[r²SCAN] V3Zn3Al (space group P6_3/m, no. 176): net moment = 0.0 μB/atom
[r²SCAN] LaFeAl5 (space group P4/mmm, no. 123): net moment = 0.0 μB/atom
[r²SCAN+U+rVV10] (O2)Mn2F9 (space group C2/c, no. 15): net moment = 0.0 μB/atom
[r²SCAN] Mg2ZrIr2 (space group P4_12_12, no. 92): net moment = 0.0 μB/atom
[r²SCAN+U] Cs3MnO3 (space group P-1, no. 2): net moment = 0.0 μB/atom
[r²SCAN+rVV10] BiNb2S4 (space group Pmc2_1, no. 26): net moment = 0.0 μB/atom
[r²SCAN] Sr2In3N2 (space group Pmmn): net moment = 0.0 μB/atom
[PBEsol+U] Eu4As2O (space group I4/mmm, no. 139): net moment = 4.0 μB/atom